Q: What does PET-OMat-S (machine-learned potential) give for hexagonal TiNi3SiGe [P-6m2, No. 187]?
A: The volume of the conventional unit cell is 76.23 Å³, the number of atoms in the cell is 6 and the volume per atom is 12.70 Å³.

Task: estimate the SevenNet-0 (machine-learned potential) result for tetragonal Ba4MgSn [P4/mmm, No. 123].
Answer: volume of the conventional unit cell (6 atoms) 295.6 Å³ and volume per atom 49.27 Å³

Task: estimate the r2SCAN result for SrHgF4 [Cmcm].
Answer: volume of the conventional unit cell 438.5 Å³ and number of atoms in the cell 24

Q: What does r2SCAN give for monoclinic ScAg2AsS4 [P2/m, No. 10]?
A: The volume of the conventional unit cell (8 atoms) is 153.4 Å³.

Q: What does MACE-MPA-0 (machine-learned potential) give for NpN [Fm-3m]?
A: The volume of the conventional unit cell is 115.3 Å³ and the number of atoms in the cell is 8.

Q: What does HSE06 give for LaZnAl [P-6m2]?
A: The volume of the conventional unit cell (3 atoms) is 72.19 Å³ and the volume per atom is 24.06 Å³.

Q: What does r2SCAN give for orthorhombic ordered SmMg3.25Cd0.75Ni [Amm2, No. 38]?
A: The volume of the conventional unit cell (48 atoms) is 1027 Å³.

Task: estimate the r²SCAN+U result for Be2MnF6 [C2/c].
Answer: volume of the conventional unit cell (Z = 4) 427.0 Å³ and volume per atom 11.86 Å³

Task: estimate the r2SCAN result for trigonal Cd8S4Se3Te [P3m1, No. 156].
Answer: volume of the conventional unit cell 445.6 Å³ and number of formula units Z 1

Task: estimate the r2SCAN result for alpha-trimagnesium dibismuthide.
Answer: volume of the conventional unit cell 138.9 Å³ and number of atoms in the cell 5

Task: estimate the r2SCAN result for BaPt2Al [Pmmn].
Answer: volume of the conventional unit cell 189.9 Å³ and number of atoms in the cell 8

Q: What does PBEsol give for trigonal SrLaPt2P2 [P-3m1, No. 164]?
A: The volume of the conventional unit cell (6 atoms) is 126.0 Å³.